Simulation summary

Within r²SCAN, K2YbNb6Cl18 (R-3) is found to have a P(EF) of -87 %.
Within r2SCAN+U, Ca2NiO4 (I4/mmm) is found to have a P(EF) of 100 %.